Computed values

Compound	Symmetry	Case	Functional	Remark	Result
As3BaRh5	Cmcm	-	DFT (r2SCAN)	-	unscreened Drude ħω_p 1.94 eV; minimum unscreened plasma energy over polarizations 1.72 eV; energy of the lowest plasmon mode 16.79 eV; percentage of solar radiation absorbed by an opaque slab 44 %; fraction of daylight transmitted by a 10-nm-thick film 22 %; width of the hyperbolic frequency range 0.00 eV
amorphous Si35N33H21C11 at 2.278 g/cm³	-	-	r²SCAN+rVV10	a learned potential made the glass	dielectric constant (electronic part) 4.14; ε_static 7.12
Cu2SiSe0.75S2.25	Cc	random alloy	DFT (r2SCAN)	-	mixing energy 6.7 meV/atom; ΔH_mix/[x(1 − x)] 0.072 eV per shared site; theoretical density 4.36 g/cc; deviation from Vegard's law, (V − V_Vegard)/V_Vegard -0.1 %
chalcopyrite zinc tin diphosphide	-	-	DFT (r2SCAN)	-	directionally averaged linear thermal expansion coefficient αL at 100 K 2.1 ppm/°C; directionally averaged linear thermal expansion coefficient αL at 200 K 5.1 ppm/°C; directionally averaged linear thermal expansion coefficient αL at 300 K 6.2 ppm/°C; directionally averaged linear thermal expansion coefficient αL at 400 K 6.7 ppm/°C; directionally averaged linear thermal expansion coefficient αL at 500 K 6.9 ppm/°C; directionally averaged linear thermal expansion coefficient αL at 700 K 7.1 ppm/°C